Computed values

When LaNiPdAl5 (Imm2) is calculated with DFT (PBEsol), the magnetic moment per formula unit is 0.00 μB.
When MnGe2O5 (P-1) is calculated with TPSSh (remark: not the ground state), the magnetic moment per formula unit is 5.00 μB.
When Li8Sb2O7 (Cm) is calculated with r2SCAN meta-GGA, the magnetic moment per formula unit is 0.00 μB.
When Zr3V4Fe2 (P-1) is calculated with r2SCAN meta-GGA, the magnetic moment per formula unit is 0.28 μB.
We ran r²SCAN+D4 on NbTe2 (P63mc) (remark: the magnetic order is undecided) and found that its magnetic moment per formula unit is 0.00 μB.
When URh2Si2 (P4/nmm) is calculated with DFT (PBEsol) (remark: other calculations of this phase find no net moment), the magnetic moment per formula unit is 1.14 μB.
We ran r2SCAN meta-GGA on Ba3Pd6Pb5 (Immm) and found that its magnetic moment per formula unit is 0.00 μB.
When K2LiPu3O12 (R-3m) is calculated with r2SCAN meta-GGA, the magnetic moment per formula unit is 1.00 μB.
When W2N3 (P-62m) is calculated with r2SCAN meta-GGA, the magnetic moment per formula unit is 0.00 μB.
We ran r2SCAN meta-GGA on MnV4N5 (Cmcm) and found that its magnetic moment per formula unit is 0.00 μB.
When USbS4 (P2/m) is calculated with r²SCAN+rVV10, the magnetic moment per formula unit is 0.00 μB.
We ran PBEsol+SOC on LaIrSbO6 (P312) and found that its magnetic moment per formula unit is 0.18 μB.
When hawleyite (CdS) is calculated with r2SCAN meta-GGA, the magnetic moment per formula unit is 0.00 μB.
When TlBa2TeO6 (R-3) is calculated with r2SCAN meta-GGA, the magnetic moment per formula unit is 0.00 μB.
We ran r²SCAN+rVV10 on BaInFeF6 (P3m1) (remark: another spin order may be lower) and found that its magnetic moment per formula unit is 5.00 μB.
We ran r2SCAN meta-GGA on Zr2Ge (I4/mcm) and found that its magnetic moment per formula unit is 0.00 μB.
We ran r²SCAN+U+rVV10 on K3TiBr6 (P21/c) and found that its magnetic moment per formula unit is 1.0 μB.
We ran TM on Ti5Co4Pt (P4/mmm) (remark: other calculations of this phase find no net moment) and found that its magnetic moment per formula unit is 3.61 μB.
We ran r2SCAN meta-GGA on Li2Ni19Si6O32 (C2/m) and found that its magnetic moment per formula unit is 2.00 μB.
We ran DFT (PBE) on NiBeP (Pnma) and found that its magnetic moment per formula unit is 0.00 μB.
When K3Ca2TcO6 (C2/m) is calculated with r2SCAN meta-GGA, the magnetic moment per formula unit is 0.00 μB.
When TlMnF6 (R-3) is calculated with r2SCAN meta-GGA (remark: another spin order may be lower), the magnetic moment per formula unit is 3.80 μB.
We ran r2SCAN meta-GGA on Sc3Hf4NbN8 (P4/mmm) and found that its magnetic moment per formula unit is 0.00 μB.
We ran r²SCAN+U on InTiF4 (P21/c) (remark: the magnetic order is undecided) and found that its magnetic moment per formula unit is 1.00 μB.